Calculated properties

PBEsol predicts that tetragonal MoNb2Ru (space group P4/mmm, tetragonal) has a bulk elastic modulus of 246 GPa. r2SCAN with HSE06 band edges predicts that interstitial H in Ga4SnS7 (space group Pc) (in the growth that favours it most) has a formation energy in the +1 charge state with the Fermi level at the valence band maximum of -0.31 eV and a formation energy in the -1 charge state with the Fermi level at the valence band maximum of 3.66 eV. HSE06 predicts that the (110) surface of chalcopyrite CuAlSe2 (space group I-42d) (ending in CuAlSe2 over CuAlSe2, from the bulk band edges) has a surface EA of 3.69 eV. r²SCAN gives rhombohedral CrInSe2 (space group R3m, rhombohedral) a volume-normalized absorption cross section of a small nanosphere in water (400–700 nm) of 10 μm²/μm³ and a volume-normalized absorption cross section of a small nanosphere in water (700–1350 nm) of 3.3 μm²/μm³. r²SCAN gives monoclinic LaP6Y5 (space group C2/m, monoclinic) a 46 component of the elastic stiffness tensor in Voigt notation of 16.9 GPa. r2SCAN with HSE06 band edges predicts that PdSi in contact with Ge(001) has an n-type barrier height of 0.65 eV and a p-type barrier height of 0.00 eV. r²SCAN predicts that tetragonal AgAs3Ca2Pd4 (space group P-4m2, tetragonal) has an average volume per atom of 19.2 Å³/atom. r2SCAN+D3(BJ)-ATM predicts that a sheet of triclinic AsNbO4 (space group P-1, triclinic) (2 layers) has a surface EA of 3.44 eV.